Calculated properties

r2SCAN0 gives LiSr15(O2)16 [#5] a conventional cell volume of 1310 Å³, a number of formula units Z of 2 and a volume per atom of 13.65 Å³. vdW-DF3-opt2 gives tetragonal KO2 [#139] a conventional cell volume of 97.86 Å³, a number of formula units Z of 2 and a volume per atom of 16.31 Å³. PBEsol gives Mg3PtAu2 [#123] a conventional cell volume (6 atoms) of 99.78 Å³ and a volume per atom of 16.63 Å³. MACE-MPA-0 (machine-learned potential) predicts that cubic Na3Sb has a conventional cell volume (16 atoms) of 420.0 Å³. MACE-MPA-0 (machine-learned potential) gives Fe2CoNi9 [#123] a conventional cell volume (Z = 1) of 133.2 Å³ and a volume per atom of 11.10 Å³. PBE+D3(BJ) gives W2S3Se [#8] a conventional cell volume of 215.7 Å³ and a number of formula units Z of 2. PET-OMat-S (machine-learned potential) predicts that AlGeP [P3m1] has a conventional cell volume (Z = 2) of 131.1 Å³. SevenNet-l3i5 (machine-learned potential) predicts that VRh7 [#187] has a conventional cell volume (8 atoms) of 111.9 Å³. r2SCAN gives Ca3Co4Ge4 [#217] a conventional cell volume of 384.8 Å³ and a number of atoms in the cell of 22. r2SCAN+rVV10 gives Li4Re4O7SF16 [#6] a conventional cell volume (Z = 1) of 399.7 Å³. PBEsol predicts that epsilon-NbN has a conventional cell volume (8 atoms) of 84.34 Å³. AM05 gives Co3CuAl2 [P4mm] a conventional cell volume (Z = 1) of 68.31 Å³. HSE06 predicts that Cs4KCuO2Te [#123] has a conventional cell volume (9 atoms) of 328.3 Å³. PET-MAD-S 1.6 (machine-learned potential) gives Pt6TeSe5 [R32] a conventional cell volume (hexagonal axes, Z = 3) of 714.2 Å³ and a volume per atom of 19.84 Å³. PET-OMAD-S (machine-learned potential) predicts that SrMgNH [R3m] has a conventional cell volume (hexagonal axes) of 176.9 Å³ and a number of formula units Z of 3. PET-OMAD-S+D3(BJ) (machine-learned potential) gives Al2SeSCl2 [#6] a conventional cell volume of 139.3 Å³, a number of atoms in the cell of 6 and a volume per atom of 23.21 Å³. r2SCAN gives HfZr3Sb2 [#115] a conventional cell volume of 134.9 Å³ and a number of formula units Z of 1. r2SCAN gives SrYB2O6 [R-3] a conventional cell volume (hexagonal axes, 30 atoms) of 399.1 Å³. HSEsol predicts that CuV2O6 [P-1] has a conventional cell volume (Z = 1) of 112.5 Å³. r2SCAN predicts that YZr2N3 [#164] has a conventional cell volume (6 atoms) of 76.63 Å³ and a volume per atom of 12.77 Å³. r2SCAN gives Ca2As2O7 [#2] a conventional cell volume (Z = 2) of 286.0 Å³. HSE06+D3(BJ) gives P [#10] a conventional cell volume (4 atoms) of 72.07 Å³. MEAM (force field) gives FeAl [#221] a conventional cell volume (Z = 1) of 24.88 Å³ and a volume per atom of 12.44 Å³. r2SCAN predicts that Tl3BiTe4 [I4/mmm] has a conventional cell volume of 539.9 Å³, a number of atoms in the cell of 16 and a volume per atom of 33.74 Å³.